Y(SeO4)F (space group C2/m)
functional: r2SCAN shifted to the HSE06 gap
E$_{onset}$ (direct absorption, α = 1/μm): 6.83 eV
calculated optical absorption onset relative to E$_g$: 0.41 eV
E$_{onset}$ (direct absorption, α = 10/μm): 7.28 eV
coefficient of direct absorption for 589 nm light: 0.00 per μm
η$_{max}$ of an ideal 0.5 μm thick solar cell (direct transitions only): 0.0 %

Ni$_3$Ir$_{13}$ (space group Amm2)
functional: r²SCAN
heat of formation: 0.07 eV/atom

SrAgBiTe3 (space group P21/m)
functional: r2SCAN+rVV10 shifted to the HSE06 gap
long-wavelength limit of the optical refractive index n$_∞$: 3.40
high-frequency dielectric constant: 11.6
real refractive index (589 nm): 4.59
optical anisotropy Δn in the long-wavelength limit: 0.137
birefringence Δn at 589 nm: 0.552
E$_{onset}$ (direct absorption, α = 1/μm): 1.86 eV

CdO (cadmium(II) oxide) (space group R3m)
functional: r²SCAN
energy separation between the two highest valence bands: 0.00 eV

Ag$_3$SnP$_7$ (space group P2$_1$/m)
functional: r2SCAN with spin–orbit coupling
remark: The undoped crystal's own electrons and holes change the coefficient by 10 μV/K or more up to 10¹⁸ per cm³ at 600 K and up to 10¹⁹ at 900 K, and the second set's often at heavier doping and lower temperature too. Those values hang on the gap, and on giving electrons and holes the same relaxation time. r2SCAN usually makes a gap too narrow. HSE06 gives these bands a gap of 1.09 eV
undoped Seebeck coefficient at 600 K in the density-of-states scattering model: -308 μV/K
undoped Seebeck coefficient at 900 K in the density-of-states scattering model: -188 μV/K

Ca$_2$SBr$_2$ (space group R$\bar{3}$m)
functional: r²SCAN
cell volume per atom: 29.2 A^3/atom

sillimanite (Al$_2$SiO$_5$), aluminum self-interstitial
functional: r2SCAN with HSE06 band edges
remark: further charges may be stable
zero-phonon transition energy for hole capture by the q = +2 defect: 4.51 eV
relaxation energy for hole capture in charge state +2: 2.02 eV
⟨ħω⟩ (h⁺ capture, initial q = +2): 68 meV
lower bound on the Huang–Rhys factor S for hole capture in charge state +2: 29.9
classical activation energy for non-radiative capture of a hole by the defect with charge +2: 0.77 eV
luminescence band maximum for radiative capture of a hole by the defect with charge +2: 2.49 eV

HfZr3N4 (space group C2/m)
functional: vdW-DF2
cell volume per atom: 12.7 A^3/atom

MgS$_2$O$_7$ (magnesium pyrosulfate) (space group P2$_1$2$_1$2$_1$)
functional: r²SCAN
heat of formation: -1.77 eV/atom

Mg$_{12}$Ti$_3$CO$_{13}$N (space group P3m1), wavelength: 555, thickness: 200
functional: r²SCAN
reflectance difference between polarizations at 555 nm: 11 points

CdSnAsP (space group I212121), As on P's site, in the growth that favours it most
functional: r2SCAN+rVV10 with HSE06 band edges
ΔH$_f$ (E$_F$ = E$_{VBM}$ + E$_g$/2): -0.02 eV

RbCuMnTe$_2$ (space group I$\bar{4}$m2), 300 K
functional: r2SCAN+rVV10
3rd-order/2nd-order force ratio in percent for thermal displacements with classical statistics: 26
four-phonon share of heat-carrying phonon scattering in per cent: 21
percentage of lattice thermal conductivity from wave-like tunnelling: 6

YFe2Ga (space group Pmma)
functional: r2SCAN with spin–orbit coupling
total spin magnetisation (μ₀M_spin): 0.73 T

Ba$_2$HfTaO$_6$ (space group Fm$\bar{3}$m)
functional: r²SCAN
magnetization M: 0.00 μB per atom

Li$_2$ReO$_3$ (space group R$\bar{3}$c), chromium dopant on a rhenium site, substituted fraction x = 1/8
functional: GGA-PBEsol
remark: doubtful
energy of substitution: -3.26 eV

BaCd$_2$Pb$_3$S$_6$ (space group C2/m)
functional: MACE-MPA-0+D3(BJ) (machine-learned potential)
B$_0$: 52 GPa

PdAuAl (space group Cmcm)
functional: r²SCAN
unscreened plasma frequency: 7.53 eV
v$_F$,rms: 11.2 ×10⁵ m/s
interconnect figure of merit ρλ: 9.89 ×10⁻¹⁶ Ω m²
minimum unscreened plasma frequency: 6.78 eV
plasma frequency along the direction where it is highest: 8.05 eV
product of bulk resistivity and mean free path (ρ$_{0λ}$) along the optimal axis: 8.67 ×10⁻¹⁶ Ω m²

La$_4$Rh$_2$Zn$_5$ (space group P2/m)
functional: r²SCAN
volume-normalized absorption cross section of a small nanosphere in water (400–700 nm): 21 μm²/μm³
volume-normalized absorption cross section of a small nanosphere in water (700–1350 nm): 5.3 μm²/μm³

FeCo (space group Fd$\bar{3}$m)
functional: r²SCAN
g(E$_F$): 0.64 per eV per atom

TiSe$_2$ (titanium diselenide) (space group P4$_2$/mnm)
functional: GGA-PBEsol
softest optical mode frequency at q = 0 (negative if unstable): 28.99 cm-1

MgScGaS$_4$ (space group Imma)
functional: r²SCAN
slope of E$_g$ versus pressure: -2.1 meV/GPa
calculated dE_g/d ln V: 0.17 eV
calculated direct-gap volume deformation potential a$_V$: 0.17 eV
incompressibility K: 82.8 GPa

Ni$_3$CoSe$_2$S$_2$ (space group Cmm2)
functional: HSE
calculated E$_g$: 0.00 eV

BaCo$_2$(PO$_4$)$_2$ (space group R$\bar{3}$), 300 K
functional: r2SCAN+U
frequency at 50% cumulative lattice thermal conductivity: 61 cm-1
frequency at 90% cumulative lattice thermal conductivity: 218 cm-1

Li$_2$MgNpSe$_4$ (space group P2/m)
functional: r²SCAN
Mg–Se nearest-neighbor distance: 2.77 angstrom
Li–Se nearest-neighbor distance: 2.78 angstrom
Np–Se nearest-neighbor distance: 2.78 angstrom

YNi3Si2 (space group P6/mmm)
functional: r²SCAN
cell volume per atom: 13.7 A^3/atom

tetragonal ZnSnP$_2$ (101) on tetragonal CdSiAs$_2$ (101), lattice match 2
functional: r2SCAN+rVV10
remark: not checked against measurements
valence band offset E$_v$(ZnSnP$_2$) − E$_v$(CdSiAs$_2$): -0.11 eV
conduction band offset E$_c$(ZnSnP$_2$) − E$_c$(CdSiAs$_2$): 0.06 eV

(10$\bar{1}$0) GdPtP surface (space group P$\bar{6}$m2), outermost layer P, subsurface Gd and, on the other side, outermost layer Pt, subsurface Gd
functional: r²SCAN
mean surface energy γ: 1.72 J/m²
average isotropic surface stress (positive = tensile): 2.5 N/m

Li$_6$TaNbO$_8$ (space group P$\bar{1}$)
functional: GGA-PBEsol
m$_h$* (harmonic average over directions): 1.262 m0

Na$_4$Ce$_3$PuS$_8$ (space group R$\bar{3}$m)
functional: r²SCAN
size of the spin moment per cerium atom with spin-orbit interaction included: 0.98 μB
size of the spin moment per plutonium atom with spin-orbit interaction included: 4.57 μB

Ca$_2$CoTe$_4$O$_{10}$Cl$_2$ (space group P$\bar{1}$)
functional: r2SCAN+U
size of the spin moment per cobalt atom with spin-orbit interaction included: 2.57 μB

In$_2$S$_3$ (indium(III) sulfide) (space group Imm2)
functional: r2SCAN+rVV10
shear modulus μ: 14 GPa
elastic modulus: 37 GPa

FeRh9Pt2 (space group P4/mmm)
functional: r²SCAN
remark: metallic, and in good metals electrons carry most of the heat
ratio of bulk to shear moduli (K/G): 1.99
P-wave velocity V$_P$: 5.70 km/s
v$_t$: 3.13 km/s
Debye sound velocity v$_D$: 3.49 km/s
Debye temperature (Θ$_D$): 432 K
lower limit of lattice thermal conductivity: 1.2 W/m·K